Q: What does DFT (r2SCAN) give for the silver copper niobium selenide AgCu2NbSe4 [P-42m, tetragonal]?
A: The magnetic moment is 0.00 μB/formula unit.

Q: What does DFT (r2SCAN) give for TlAlSe2 [I4/mcm]?
A: The magnetic moment is 0.00 μB/formula unit.

Task: estimate the DFT (r2SCAN) result for the osmium titanium germanide Os2TiGe [Fm-3m, cubic].
Answer: magnetic moment 0.00 μB/formula unit

Q: What does r²SCAN+rVV10 give for intermetallic Mn5Co3 [Cmmm, orthorhombic]?
A: The magnetic moment is 13.99 μB/formula unit.

Q: What does hybrid DFT (HSE06) give for Ti3(AsO4)4 [Fd-3, cubic]?
A: The magnetic moment is 0.00 μB/formula unit.

Q: What does CAM-B3LYP give for copper(II) pyrophosphate [P2_1/c, monoclinic] (remark: another spin order may be lower)?
A: The magnetic moment is 2.00 μB/formula unit.

Task: estimate the DFT (r2SCAN) result for the calcium scandium boride CaSc17B36 [R-3m, rhombohedral].
Answer: magnetic moment 0.00 μB/formula unit

Task: estimate the DFT (r2SCAN) result for Sc2WO5 [Pmm2].
Answer: magnetic moment 0.00 μB/formula unit

Task: estimate the r²SCAN+rVV10 result for the barium strontium tantalum oxide BaSrTa2O7 [Immm, orthorhombic].
Answer: magnetic moment 0.00 μB/formula unit

Q: What does DFT (r2SCAN) give for the zinc scandium aluminum oxide ZnSc2Al2O7 [R3m, rhombohedral]?
A: The magnetic moment is 0.00 μB/formula unit.

Task: estimate the DFT (r2SCAN) result for intermetallic Fe2PtCu [P4/mmm, tetragonal].
Answer: magnetic moment 6.47 μB/formula unit

Q: What does hybrid DFT (HSE06) give for manganese molybdate [P4/nbm, tetragonal] (remark: not the ground state)?
A: The magnetic moment is 5.00 μB/formula unit.